Computed values

According to r2SCAN, cubic Rh$_{7}$La$_{4}$As$_{6}$ (Im$\bar{3}$m) has a La 5d orbital occupancy per atom of 2.2, a centre of gravity of the occupied La 5d states with respect to the Fermi energy of -3.40 eV, a La 4f orbital occupancy per atom of 0.2, a centre of gravity of the occupied La 4f states with respect to the Fermi energy of -2.62 eV, a Rh 4d orbital occupancy per atom of 8.3 and a centre of gravity of the occupied Rh 4d states with respect to the Fermi energy of -2.79 eV.
According to r2SCAN, monoclinic InZnAgS$_{3}$ (Cm) has a formation energy of -0.71 eV per atom.